First-principles data

Compound	Space group	Functional	Result
NiAl2S4	C2/m	DFT-LDA	conventional cell volume (14 atoms) 218.0 Å³; volume per atom 15.57 Å³
Se2TeZn3	P3m1, trigonal	OFR2	cell volume 144.6 Å³; number of atoms in the cell 6
Cu2HfS3	P21/m, monoclinic	r²SCAN+D3(BJ)-ATM	cell volume V 224.2 Å³; number of atoms in the cell 12
Pb2SeTe	Pmm2	HISS	unit cell volume 129.2 Å³; number of formula units Z 1
BaPtZn2Ga	I4mm	DFT (PBEsol)	cell volume V 207.6 Å³; number of atoms in the cell 10
Ag3Pt	I4/mmm, tetragonal	SOGGA	cell volume V (Z = 2) 127.1 Å³; volume per atom 15.88 Å³
vacancy-ordered double perovskite cesium hexabromopalladate(IV)	-	r2SCAN meta-GGA	cell volume V 1248 Å³; number of formula units Z 4
SrAgIn	C2/m	HSE06 hybrid DFT	unit-cell volume (12 atoms) 340.3 Å³
Hf3Sn2Zr	P-4m2, tetragonal	HSE06 hybrid DFT	unit cell volume 135.2 Å³; number of atoms in the cell 6
chalcopyrite copper gallium diselenide	-	DFT (PBEsol)	unit-cell volume 344.4 Å³; number of atoms in the cell 16; volume per atom 21.52 Å³
A-type yttrium oxide	-	PET-OMat-S (machine-learned potential)	cell volume V (5 atoms) 68.74 Å³; volume per atom 13.75 Å³
Li2MgGa3	I41/amd	r2SCAN meta-GGA	unit-cell volume (Z = 4) 399.8 Å³